Crystal  Space group  Method  Sizes of the largest moments within atomic spheres (Ni) [μB]
monoclinic NH4NiGa2(PO4)3·2H2O  C2/c, #15  DFT-HSE06  1.74